[G0W0 from r2SCAN] hafnon (HfSiO4): complexity factor of the holes by G0W0 = 1.9, hole mass by G0W0, in the lightest direction = 1.87 mₑ, hole mass by G0W0, in the heaviest direction = 5.60 mₑ, assured complexity factor of the holes by G0W0 = 1.8, assured density-of-states mass of the holes by G0W0 = 3.13 mₑ